Calculated properties

In₄GaN₅ (I4̄, no. 82); r2SCAN meta-GGA; conventional cell volume: 293.1 Å³; number of atoms in the cell: 20
Hf₄NiPd₇Al₄ (P4̄3m, no. 215); r2SCAN meta-GGA; conventional cell volume (16 atoms): 255.7 Å³; volume per atom: 15.98 Å³
Ga₄TeSe₃ (Pm, no. 6); PET-OMAD-S+D3(BJ) (machine-learned potential); unit cell volume: 193.9 Å³; number of formula units Z: 1; volume per atom: 24.23 Å³
TiRh₇ (Fm3̄m, no. 225); MS-B86bl; volume of the unit cell (Z = 4): 441.4 Å³
Fe2InSe2 (I4/mmm); DFT (PBEsol); unit-cell volume: 189.4 Å³; number of formula units Z: 2; volume per atom: 18.94 Å³
PbHgS (Cmme, no. 67); r2SCAN+rVV10; conventional cell volume: 316.2 Å³; number of atoms in the cell: 12
BaSr₃Ti₄O₁₂ (P4/mmm, no. 123); HSE06 hybrid DFT; unit cell volume: 240.2 Å³; number of formula units Z: 1
Ga4AlP5 (I-4m2); MACE-MPA-0+D3(BJ) (machine-learned potential); conventional cell volume: 404.4 Å³; number of formula units Z: 2
metaboric acid (Pna2₁, no. 33); r2SCAN+rVV10; cell volume (16 atoms): 107.8 Å³
TiNiSi₄ (R3̄m, no. 166); PET-OMat-S (machine-learned potential); volume of the unit cell (hexagonal axes): 267.1 Å³; number of formula units Z: 3; volume per atom: 14.84 Å³
PbSi₃ (C2/m, no. 12); r2SCAN meta-GGA; unit-cell volume: 389.4 Å³; number of atoms in the cell: 16
HfTiGe₂ (P2₁/m, no. 11); DFT (PBEsol); cell volume: 134.4 Å³; number of atoms in the cell: 8
SnSiO4 (P4122); HSE06 hybrid DFT; conventional cell volume: 526.1 Å³; number of formula units Z: 4
Cs₂K₃Li₃BaMgNi₂As₄S₄ (P1̄, no. 2); r2SCAN meta-GGA; cell volume: 1011 Å³; number of formula units Z: 2
Ba2TiSnO6 (Fm-3m); DFT (PBE); unit cell volume (40 atoms): 551.7 Å³
gray tin (tin); DFT-LDA; cell volume V: 268.8 Å³; number of atoms in the cell: 8; volume per atom: 33.60 Å³
AlGaP₂ (P4̄m2, no. 115); GFN1-xTB (tight binding); volume of the unit cell (8 atoms): 175.7 Å³
NaGaS2 (I-42d); DFT (PBEsol); unit cell volume: 360.3 Å³; number of formula units Z: 4; volume per atom: 22.52 Å³
Li₂Cd₃SiAs₄ (I4̄2m, no. 121); r2SCAN meta-GGA; unit cell volume (Z = 2): 445.0 Å³
zinc hexafluorogermanate (R3̄, no. 148); r2SCAN meta-GGA; unit cell volume (hexagonal axes, Z = 3): 283.0 Å³; volume per atom: 11.79 Å³
beryllium telluride (F4̄3m, no. 216); SCAN; volume of the unit cell: 179.5 Å³; number of formula units Z: 4
WCu (P4/mmm, no. 123); PET-MAD-S 1.6 (machine-learned potential); unit cell volume (Z = 1): 27.50 Å³; volume per atom: 13.75 Å³
TiCu₅ (F4̄3m, no. 216); r2SCAN meta-GGA; volume of the conventional unit cell (24 atoms): 299.8 Å³
CaCu (Pm-3m); HSE06 hybrid DFT; cell volume V (Z = 1): 47.10 Å³
IrPTe (P2₁3, no. 198); r2SCAN meta-GGA; unit-cell volume: 222.9 Å³; number of atoms in the cell: 12
BaGa₂PbO₆ (R3̄, no. 148); N12; unit cell volume (hexagonal axes): 462.2 Å³; number of formula units Z: 3; volume per atom: 15.41 Å³
Fe4Pd (R-3m); r2SCAN meta-GGA; unit-cell volume (hexagonal axes, Z = 3): 190.3 Å³
BaBi₂ (Cmcm, no. 63); r2SCAN+SOC; cell volume V (12 atoms): 454.5 Å³; volume per atom: 37.88 Å³
LaScO₂Se (Cmcm, no. 63); r2SCAN meta-GGA; volume of the conventional unit cell: 362.1 Å³; number of atoms in the cell: 20
TaWSi2C4 (P3m1); r2SCAN meta-GGA; unit cell volume (8 atoms): 94.81 Å³
Fr2TlSbI6 (Fm-3m); r2SCAN+rVV10; unit-cell volume (Z = 4): 1926 Å³
Si₄Ge₃C (P4̄3m, no. 215); PET-OMAD-S (machine-learned potential); volume of the conventional unit cell: 143.2 Å³; number of atoms in the cell: 8; volume per atom: 17.91 Å³